Simulation summary

We ran r²SCAN+rVV10 on monoclinic AuK4ICl2 in P2/m, no. 10 and found that its unit cell volume (8 atoms) is 277.0 Å³. When monoclinic Pb4Na2Rb2SbAs3 in Cm, no. 8 is calculated with HSE, the unit cell volume (24 atoms) is 801.8 Å³.